First-principles data

[r²SCAN] La2MgIn5 (space group I4/mmm): real part of the dielectric constant at a wavelength of 633 nm = -18, optical dielectric constant (imaginary part, 633 nm) = 22
[r²SCAN+U] PuRb2CsBr6 (space group No. 14): μ_Pu = 4.81 μ_B
[PET-OMat-S (machine-learned potential)] ordered CdSe0.2Te0.8(010) surface (space group No. 44), 11.3 Å slab: surface energy σ = 0.21 J/m^2
[r²SCAN] Pu3Si2(100) surface (space group No. 14), Si-terminated, with Pu beneath: isotropic part of the surface stress tensor (positive for tension) = 0.9 N/m
[r²SCAN] CsHgF (space group P4/nmm): frequency of the lowest Γ-point optical mode (negative values denote imaginary frequencies) = 22.47 cm^-1
[r²SCAN+U+rVV10] CoCs3Cl5 (space group No. 140): formation enthalpy = -1.93 eV per atom
[r²SCAN] ScHf3 (space group Pmmn): mean Bader charge on scandium atoms = 1.26 e, mean Bader charge on hafnium atoms = -0.42 e
[r²SCAN with HSE06 band edges] LaYZn2As2O2 (space group P4mm): Fermi-level limit for hole doping measured upward from the top of the valence band = -0.44 eV, EC − EF at the n-type dopability limit = 0.54 eV
[r²SCAN] KAsO3 (space group No. 19): average phonon frequency of the K atoms = 113 cm^-1, average phonon frequency of the As atoms = 309 cm^-1, average phonon frequency of the O atoms = 436 cm^-1
[r²SCAN] CoMg2Y(100) surface (space group No. 2), Mg-terminated, with Y beneath: surface energy σ = 1.06 J/m^2
[r²SCAN+rVV10] SnHgCu2Se4 (space group No. 31): root-mean-square displacement of tin atoms along a at 298 K = 0.113 Å, r.m.s. amplitude of vibration of tin parallel to the b axis at 298 K = 0.112 Å, root-mean-square displacement of tin along the c axis at 298 K = 0.106 Å, root-mean-square displacement of selenium atoms along a at 298 K = 0.119 Å, r.m.s. amplitude of vibration of selenium parallel to the b axis at 298 K = 0.121 Å, root-mean-square displacement of selenium along the c axis at 298 K = 0.113 Å
[HSE06] NiAc2CeO6 (space group No. 12): computed minimum direct energy gap = 3.50 eV, computed Eg (with SOC) = 3.43 eV